Simulation summary

r2SCAN predicts that SnHgSr₂ (Fm-3m) has a unit cell volume of 522.7 Å³, a number of formula units Z of 4 and a volume per atom of 32.67 Å³.